First-principles data

silver titanium tin oxide (Ag<sub>2</sub>TiSnO<sub>6</sub>) (P-1) / r²SCAN+rVV10 / volume of the conventional unit cell (40 atoms): 493.2 Å³ / volume per atom: 12.33 Å³
NaInO<sub>2</sub> (sodium indate) (R-3m) / GGA-PBEsol / volume of the conventional unit cell (hexagonal axes): 149.2 Å³ / number of atoms in the cell: 12
AgCuHgSe<sub>4</sub>Sn (Ama2) / GGA-PBEsol / volume of the conventional unit cell: 823.3 Å³ / number of atoms in the cell: 32 / volume per atom: 25.73 Å³
hafnium niobium titanium carbide (HfNb<sub>2</sub>TiC<sub>4</sub>) (P2/m) / HSE / volume of the conventional unit cell: 89.00 Å³ / number of formula units Z: 1
Fe<sub>6</sub>RhIr<sub>5</sub> intermetallic (Cmmm) / r²SCAN / volume of the conventional unit cell (24 atoms): 320.2 Å³ / volume per atom: 13.34 Å³
lithium tantalum tungsten nitride (LiTaWN<sub>4</sub>) (P-1) / r²SCAN / volume of the conventional unit cell (28 atoms): 353.1 Å³
Ba2MgAsSb (Cmc21) / r²SCAN / volume of the conventional unit cell: 709.1 Å³ / number of atoms in the cell: 20
cesium vanadium nitride (CsVN<sub>2</sub>) (I4<sub>1</sub>/amd) / WC / volume of the conventional unit cell (16 atoms): 285.8 Å³
B<sub>2</sub>GaO<sub>6</sub>Y (R-3) / r²SCAN / volume of the conventional unit cell (hexagonal axes): 304.5 Å³ / number of formula units Z: 3
NPSc<sub>2</sub> (P4/mmm) / HISS / volume of the conventional unit cell: 60.41 Å³ / number of atoms in the cell: 4 / volume per atom: 15.10 Å³
SrPb intermetallic (P4/mmm) / GGA-PBE / volume of the conventional unit cell (2 atoms): 71.77 Å³
Al4(PO4)3(OH)3 (C2/c) / r²SCAN / volume of the conventional unit cell: 954.0 Å³ / number of formula units Z: 4
lithium magnesium cadmium antimonide (Li<sub>2</sub>MgCdSb<sub>2</sub>) (P-4m2) / GGA-PBEsol / volume of the conventional unit cell: 144.8 Å³ / number of formula units Z: 1
C<sub>2</sub>Ge<sub>2</sub>Si<sub>3</sub>Sn (Cm) / SevenNet-l3i5 (machine-learned potential) (remark: doubtful: it relaxed to a cell whose proportions differ from the given one's by over 8%) / volume of the conventional unit cell: 271.7 Å³ / number of formula units Z: 2 / volume per atom: 16.98 Å³
N<sub>2</sub>Na<sub>2</sub>Si (C2/m) / DFT-LDA / volume of the conventional unit cell (Z = 2): 145.3 Å³
SbSeSn<sub>2</sub>Te<sub>3</sub> (C2) / r²SCAN / volume of the conventional unit cell: 929.8 Å³ / number of atoms in the cell: 28
BGa<sub>4</sub>N<sub>6</sub>Y (P3m1) / MACE-MPA-0 (machine-learned potential) / volume of the conventional unit cell (12 atoms): 141.3 Å³ / volume per atom: 11.78 Å³
ReNi<sub>2</sub> intermetallic (Cmcm) / HSE / volume of the conventional unit cell (Z = 4): 139.9 Å³
iron cobalt nitride (Fe<sub>3</sub>CoN<sub>4</sub>) (P-43m) / DFT-LDA / volume of the conventional unit cell (8 atoms): 71.89 Å³
Hf2N (P42/mnm) / r²SCAN / volume of the conventional unit cell (6 atoms): 92.16 Å³
cesium scandium oxide (Cs<sub>3</sub>ScO<sub>3</sub>) (C2/m) / r²SCAN / volume of the conventional unit cell (28 atoms): 699.4 Å³ / volume per atom: 24.98 Å³
As<sub>2</sub>CaO<sub>8</sub>Ti (C2/m) / MACE-MPA-0 (machine-learned potential) / volume of the conventional unit cell: 332.1 Å³ / number of atoms in the cell: 24
PbO (P42/mmc) / PET-OMat-S (machine-learned potential) / volume of the conventional unit cell (4 atoms): 84.19 Å³ / volume per atom: 21.05 Å³
AlN<sub>3</sub>Ti<sub>4</sub> MAX phase / DFT-LDA / volume of the conventional unit cell: 174.2 Å³ / number of formula units Z: 2